Calculated properties

formula	symmetry	method	ρλ along the worst axis [×10⁻¹⁶ Ω m²]
LaOs4B4	P42/n	r2SCAN	23.9